Calculated properties

Q: What does r2SCAN give for monoclinic Ga2Zn4Sr3 (C2/m)?
A: The unscreened Drude plasma energy is 3.83 eV, the smallest eigenvalue of the unscreened plasma frequency tensor is 3.15 eV, the lowest volume plasmon energy E_p is 11.07 eV, the plasmonic quality factor −ε_1/ε_2 at 633 nm is 1.3, the solar absorptance α_s (opaque) is 34 % and the visible transmittance T_vis at a film thickness of 10 nm is 51 %.